formula & symmetry & system & functional & result \\
\hline
tetragonal rutile O$_2$Sn & - & +2% biaxial strain in the (100) plane & TM & E(ε) − E(0) 7.266 meV/atom; average in-plane stress (σ$_{xx}$ + σ$_{yy}$)/2 (tensile > 0) 5.062 GPa \\
Nb$_3$V & #63 & -3% uniaxial strain along [001], other dimensions held & SevenNet-0 (machine-learned potential) & E(ε) − E(0) 11.39 meV/atom; stress along the uniaxial loading direction (positive for tension) -7.200 GPa \\